Calculated properties

Sr2CaSi2O7 in P-42_1m was studied in r2SCAN, where its unit cell volume (24 atoms) equals 364.3 Å³ and its volume per atom equals 15.18 Å³.